Computed values

Within DFT (PBEsol), trigonal BaSi2 is found to have a volume of the unit cell (3 atoms) of 73.36 Å³ and a volume per atom of 24.45 Å³. molybdenum tin selenide (Mo2SnSe6) (Cm) was studied in r2SCAN+D3(BJ), where its volume of the unit cell equals 402.9 Å³, its number of atoms in the cell equals 18 and its volume per atom equals 22.38 Å³. antifluorite K2Te was studied in optB88-vdW, where its volume of the unit cell (12 atoms) equals 536.2 Å³ and its volume per atom equals 44.68 Å³. the Rh-Pd-Zn-In compound RhPdZnIn (Cmm2) was studied in DFT (r2SCAN), where its volume of the unit cell (Z = 2) equals 122.0 Å³ and its volume per atom equals 15.25 Å³.